{"formula": "FeSi-type RuSi", "sg": "#198", "xc": "SevenNet-l3i5 (machine-learned potential)", "cell volume V (8 atoms) [Å³]": 107.3}
{"formula": "ZrSiN2F2", "sg": "Fdd2", "xc": "PBEsol", "volume of the unit cell [Å³]": 569.4, "number of formula units Z": 8}